Calculated properties

compound & symmetry & functional & unit cell volume [Å³] & number of atoms in the cell \\
\hline
YInCu & I4mm & HSE06 & 127.5 & 6 \\